Computed values

Within r2SCAN+rVV10, ScSiBi4 [P-1] is found to have a mass density of 8.50 g/cm3, an energy relative to the most stable decomposition products of 69 meV atom⁻¹, a cohesive energy of 3.43 eV/atom and a DOS at the Fermi level of 0.32 per eV per atom.
Within DFT (r2SCAN), La5Al9 [R-3m] is found to have a modulus of rigidity (G) of 41.2 GPa, an elastic modulus of 102 GPa, a Poisson's ratio of 0.24, a mass density of 4.71 g/cm3, a bulk modulus (K) of 64.8 GPa and a universal anisotropy index A^U of 0.05.